Simulation summary

LaOs2Si2 [I4/mmm], (001) surface by PET-MAD, on structures that it relaxed and DFT didn't (remark: on (001), O next to La, H to La and Si) → dissociation barrier of adsorbed H2O (MLIP, on MLIP-relaxed structures) 0.29 eV, MLIP transition-state energy for H2O dissociation on MLIP-relaxed structures -0.45 eV, machine-learned force field (MLFF) energy of side-by-side H2O dissociation products at MLFF-optimized geometries -1.75 eV